Calculated properties

| Formula | Space group | Method | Result |
|---|---|---|---|
| rock salt rubidium chloride | Fm-3m, cubic | PBEsol+D3 | volume of the unit cell (8 atoms) 281.8 Å³ |
| In2 Sb1 Te1 | P4/mmm, tetragonal | r2SCAN meta-GGA | volume of the unit cell 116.1 Å³; number of formula units Z 1 |
| Cd1 K1 Li1 S2 | P3m1, trigonal | DFT (PBEsol) | volume of the unit cell (Z = 1) 113.6 Å³ |
| ordered Hf0.5Ti0.5B | Pmc21, orthorhombic | DFT (PBE) | volume of the unit cell (8 atoms) 95.31 Å³; volume per atom 11.91 Å³ |
| ordered Ga0.2Al0.8N | Immm, orthorhombic | r2SCAN meta-GGA | volume of the unit cell 169.2 Å³; number of atoms in the cell 20 |
| B1 Ga3 In1 P5 | R3m, rhombohedral | r2SCAN meta-GGA | volume of the unit cell (hexagonal axes, 30 atoms) 587.7 Å³; volume per atom 19.59 Å³ |
| SnSe (stannous selenide) | Pm-3m, cubic | MS2 | volume of the unit cell (Z = 1) 46.83 Å³ |
| Al1 O32 Ti15 | Fmmm, orthorhombic | r2SCAN+U | volume of the unit cell (192 atoms) 1993 Å³ |
| Fe3Rh3Pt2 | Pmmm | r2SCAN meta-GGA | volume of the unit cell (Z = 1) 109.5 Å³ |
| Ca2 Pd1 | Pnma, orthorhombic | DFT (PBEsol) | volume of the unit cell (Z = 4) 313.8 Å³ |
| Cs1 Hg1 Rb1 Te1 | P4/nmm, tetragonal | TM | volume of the unit cell (8 atoms) 324.5 Å³ |
| rock salt lead monosulfide | - | revPBE | volume of the unit cell 222.7 Å³; number of atoms in the cell 8 |